PdPt7Sn (space group Imm2, orthorhombic) by r²SCAN => cell volume V 282.6 Å³, number of atoms in the cell 18
CaCu2O2 (space group I4_1/amd, tetragonal) by r²SCAN => cell volume V 261.2 Å³, number of atoms in the cell 20